According to r2SCAN+rVV10, Fm-3m Yb(100) on P4/nmm SrHCl(001) has a shortest distance across the interface of 2.94 angstrom and a dipole potential step across the interface of 0.418 eV.
According to r2SCAN+rVV10, a film of SiO2(110) (I-42d) on HfO2(110) (Fm-3m), coincidence cell 2 has a shortest distance across the interface of 1.62 angstrom.